First-principles data

[r2SCAN] ordered Ba3Si0.5Ge0.5O (No. 121) (remark: doubtful: the cell and its end members may not have kept one structure): excess enthalpy over a mechanical mixture of I4/mcm Ba3GeO and I4/mcm Ba3SiO = 0.009 meV/atom